Calculated properties

Q: What does DFT-HSE06 give for Be2CuGaS4 (I-42m)?
A: The unit-cell volume (Z = 2) is 263.4 Å³.

Task: estimate the DFT-r2SCAN result for Ca2SnF8 (C2/m).
Answer: unit-cell volume (22 atoms) 304.1 Å³ and volume per atom 13.82 Å³

Q: What does DFT-HSE06 give for PtIr (#51)?
A: The unit cell volume (Z = 2) is 58.59 Å³.

Q: What does DFT-PBEsol give for Nb3SiC3 (#194)?
A: The cell volume V is 163.5 Å³, the number of formula units Z is 2 and the volume per atom is 11.68 Å³.

Task: estimate the r2SCAN+U result for Pu3Rb4O10 (#14).
Answer: unit cell volume 587.9 Å³ and number of formula units Z 2

Task: estimate the PET-OMat-S (machine-learned potential) result for SnIn3AgCu3 (#25).
Answer: unit cell volume 154.5 Å³ and number of atoms in the cell 8

Task: estimate the DFT-r2SCAN result for α-bismuth oxide (#14).
Answer: unit-cell volume 332.6 Å³ and number of atoms in the cell 20

Task: estimate the PET-OMat-S (machine-learned potential) result for Ni2Cu5MnCa4As8 (#121).
Answer: unit-cell volume (Z = 2) 708.3 Å³